Simulation summary

ZrCo2Si2 [I4/mmm] was studied in r2SCAN meta-GGA, where its unit cell volume equals 132.8 Å³ and its number of atoms in the cell equals 10. Within DFT (PBEsol), CdZnSe2 [R3m] is found to have a volume of the conventional unit cell (hexagonal axes) of 303.4 Å³ and a number of formula units Z of 3. Sc2NiSi2 [P4/mbm] was studied in r2SCAN meta-GGA, where its volume of the conventional unit cell equals 158.8 Å³, its number of atoms in the cell equals 10 and its volume per atom equals 15.88 Å³. Within GFN1-xTB (tight binding), Ga2PAs [Cm] is found to have a conventional cell volume of 185.4 Å³, a number of formula units Z of 2 and a volume per atom of 23.18 Å³. Within r2SCAN+rVV10, PaUO5 [Ima2] is found to have a volume of the conventional unit cell (28 atoms) of 338.2 Å³. Within r2SCAN meta-GGA, Mg3NiNb2O9 [P321] is found to have a unit cell volume of 320.1 Å³ and a number of atoms in the cell of 30. Within MACE-MPA-0+D3(BJ) (machine-learned potential), Ti2Pt2GeSi [R3m] is found to have a unit cell volume (hexagonal axes) of 306.5 Å³, a number of atoms in the cell of 18 and a volume per atom of 17.03 Å³. Within r2SCAN+SOC, Ga4BAs3Sb2 [R3m] is found to have a unit cell volume (hexagonal axes, 30 atoms) of 690.5 Å³ and a volume per atom of 23.02 Å³. ScNi [Pm-3m] was studied in r2SCAN meta-GGA, where its volume of the unit cell (2 atoms) equals 31.14 Å³. CsBiO2 [C2/c] was studied in r2SCAN meta-GGA, where its unit cell volume equals 393.1 Å³ and its number of atoms in the cell equals 16. V3SnGe5 [C2] was studied in DFT (PBEsol), where its cell volume V (18 atoms) equals 271.1 Å³ and its volume per atom equals 15.06 Å³. ZnBeS2 [P-4m2] was studied in r2SCAN meta-GGA, where its volume of the unit cell (4 atoms) equals 67.56 Å³. 1T'-TaTe2 [C2/m] was studied in DFT (PBE), where its conventional cell volume equals 503.8 Å³ and its number of atoms in the cell equals 18. Pd3Te2 [Cmcm] was studied in r2SCAN meta-GGA, where its cell volume V equals 396.8 Å³ and its number of formula units Z equals 4. In3AlP2As2 [R3m] was studied in DFT (PBE), where its unit cell volume (hexagonal axes) equals 634.3 Å³ and its number of atoms in the cell equals 24. Al2InSe2S2 [Cm] was studied in DFT-LDA, where its volume of the unit cell (Z = 2) equals 275.7 Å³ and its volume per atom equals 19.69 Å³.